DFT results

Q: What does r2SCAN give for Zr$_6$NbN$_8$ [Fm$\bar{3}$m]?
A: The Allen-Dynes logarithmic average frequency ω$_{ln}$ calculated with the r2SCAN functional is 29.0 meV, the London magnetic penetration depth of the defect-free crystal from r2SCAN is 55 nm, the ξ$_{clean}$ (r²SCAN) is 35 nm, the r2SCAN superconducting gap anisotropy on the Fermi surface is 24 % and the λ⟨ω²⟩ (r2SCAN) is 1220 meV².